Calculated properties

[DFT-r2SCAN] Cu2Al in Fm-3m, cubic: cell volume V (12 atoms) = 178.7 Å³, volume per atom = 14.89 Å³
[EAM (force field)] WPdNi6 in P4/mmm, tetragonal: unit cell volume = 94.90 Å³, number of atoms in the cell = 8
[PET-MAD-S 1.6 (machine-learned potential)] disilver sulfide in P43212, tetragonal: unit cell volume = 244.0 Å³, number of formula units Z = 4
[PET-MAD-S 1.6 (machine-learned potential)] K2Te5 in C2/m, monoclinic: unit cell volume = 528.3 Å³, number of atoms in the cell = 14, volume per atom = 37.73 Å³
[PBE+D3(BJ)] B2NP in P3m1: conventional cell volume = 117.9 Å³, number of atoms in the cell = 12
[PET-OMat-S (machine-learned potential)] AgIn in Fd-3m, cubic: unit cell volume = 346.5 Å³, number of formula units Z = 8, volume per atom = 21.65 Å³
[DFT-r2SCAN] α-anhydrous sodium tetraborate: cell volume (52 atoms) = 586.6 Å³
[r2SCAN+rVV10] HgAuBr3 in Cm, monoclinic: volume of the conventional unit cell = 293.9 Å³, number of atoms in the cell = 10, volume per atom = 29.39 Å³
[optB88-vdW] PdPt2TeS4Se in P1: conventional cell volume (9 atoms) = 184.3 Å³, volume per atom = 20.48 Å³
[MS-PBEl] MgYSc2O in P4/mmm, tetragonal: unit-cell volume (5 atoms) = 99.95 Å³
[r2SCAN+rVV10] InTe2 in P-3m1, trigonal: unit-cell volume (3 atoms) = 90.18 Å³, volume per atom = 30.06 Å³
[DFT-r2SCAN] Cu3Zn2Al in Cmmm, orthorhombic: cell volume = 150.9 Å³, number of formula units Z = 2
[DFT-r2SCAN] NiB in Cmcm: volume of the conventional unit cell (8 atoms) = 63.20 Å³
[DFT-r2SCAN] Cs4WO5 in C2, monoclinic: unit cell volume = 473.4 Å³, number of atoms in the cell = 20
[DFT-r2SCAN] BaAg2Ge2 in I4/mmm: conventional cell volume (Z = 2) = 230.5 Å³
[PBE+D3(BJ)] BiSbSTe2 in R3m, rhombohedral: unit cell volume (hexagonal axes) = 443.2 Å³, number of atoms in the cell = 15